Within DFT-r2SCAN, MgAlSiN₃ (P2₁, #4) is found to have a magnetic moment per formula unit of 0.00 μB.
Cu2BeGeS4 (I-42m) was studied in DFT-r2SCAN, where its magnetic moment per formula unit equals 0.00 μB.
the Hf-Ni-Pt compound Hf₃NiPt₂ (Pnma, #62) was studied in DFT-r2SCAN, where its magnetic moment per formula unit equals 0.00 μB.
Within DFT-PBE, NaTl₂CrF₆ (sodium thallium chromium fluoride) (Fm3̄m, #225) is found to have a magnetic moment per formula unit of 3.0 μB.
copper magnesium tin selenide (I4̄2m, #121) was studied in r2SCANh, where its magnetic moment per formula unit equals 0.00 μB.
Within DFT-r2SCAN, MgTi3Ni4 (R-3m) (remark: the magnetic order is undecided) is found to have a magnetic moment per formula unit of 0.00 μB.
La₈AuGaAl₆O₂₄ (P1̄, #2) was studied in r2SCANh, where its magnetic moment per formula unit equals 0.00 μB.
Gd₄C₂H₂Se (R3̄m, #166) was studied in DFT-HSE06, where its magnetic moment per formula unit equals 0.00 μB.
CdGa₇Al₇PbAs₁₆ (C2, #5) was studied in DFT-HSE06, where its magnetic moment per formula unit equals 0.00 μB.
TlHg3O2F3 (P63mc) was studied in r2SCAN+rVV10, where its magnetic moment per formula unit equals 0.00 μB.
molybdenum trifluoride (R3̄c, #167) was studied in r2SCAN+rVV10, where its magnetic moment per formula unit equals 0.00 μB.
Within r2SCAN+U, GaCrTeO₆ (P4₂nm, #102) is found to have a magnetic moment per formula unit of 0.00 μB.
Within DFT-r2SCAN, the Sc-Co compound ScCo (Pm3̄m, #221) is found to have a magnetic moment per formula unit of 0.00 μB.
Within r2SCAN+rVV10, Rb₃TlNp₂Te₆ (rubidium thallium neptunium telluride) (C2/m, #12) is found to have a magnetic moment per formula unit of 6.1 μB.
Within r2SCAN+rVV10, Zn₁₉SnTe₂₀ (zinc tin telluride) (I4̄, #82) is found to have a magnetic moment per formula unit of 0.00 μB.
the Co-Cu compound CoCu (P6̄m2, #187) was studied in optB86b-vdW, where its magnetic moment per formula unit equals 1.52 μB.
Within rMS-RPBEl, the Ce-Pt-Zn compound CePt₂Zn₃ (P6/mmm, #191) (remark: another spin order may be lower) is found to have a magnetic moment per formula unit of 0.89 μB.
Ti2CuH3 (P4/nmm) was studied in DFT-r2SCAN, where its magnetic moment per formula unit equals 0.00 μB.
chromium(III) fluoride (R3̄c, #167) was studied in PBEsol+U (remark: other calculations of this phase find no net moment), where its magnetic moment per formula unit equals 3.0 μB.
the Ba-Cu-Ga compound BaCu₂Ga (R3̄m, #166) was studied in DFT-PBEsol, where its magnetic moment per formula unit equals 0.00 μB.
Within DFT-r2SCAN, NaLi₂Ge (sodium lithium germanide) (Fm3̄m, #225) is found to have a magnetic moment per formula unit of 0.00 μB.
Cs₂S₂O₃·H₂O (C2/m, #12) was studied in r2SCAN+rVV10, where its magnetic moment per formula unit equals 0.00 μB.
Within DFT-PBE, the Lu-Co-Al compound Lu₆Co₂Al (Immm, #71) is found to have a magnetic moment per formula unit of 0.00 μB.
Within DFT-r2SCAN, Hf₂VSe₄Te₂ (P3m1, #156) (remark: another spin order may be lower) is found to have a magnetic moment per formula unit of 1.21 μB.
Sr₂Fe₂O₅ (strontium iron oxide) (Fdd2, #43) was studied in r2SCAN+U, where its magnetic moment per formula unit equals 0.00 μB.
Cu₂PdBr₄ (copper palladium bromide) (C2/m, #12) was studied in r2SCAN+rVV10, where its magnetic moment per formula unit equals 0.00 μB.
Within DFT-r2SCAN, CaGa₂Si₂As₂ (R3̄m, #166) is found to have a magnetic moment per formula unit of 0.00 μB.
Within BLYP+U, PrZnSbO (P4/nmm, #129) (remark: other calculations of this phase find no net moment) is found to have a magnetic moment per formula unit of 2.0 μB.
Within DFT-r2SCAN, Li₃Ti₃SbTe₄ (R3m, #160) is found to have a magnetic moment per formula unit of 0.00 μB.
RbNaTe (rubidium sodium telluride) (P4/nmm, #129) was studied in HSE06+D3, where its magnetic moment per formula unit equals 0.00 μB.
Within DFT-r2SCAN, Ba₂ThO₄ (barium thorium oxide) (Pbam, #55) is found to have a magnetic moment per formula unit of 0.00 μB.
Within DFT-r2SCAN, Ni9In2Sb (P-3m1) (remark: another spin order may be lower) is found to have a magnetic moment per formula unit of 1.49 μB.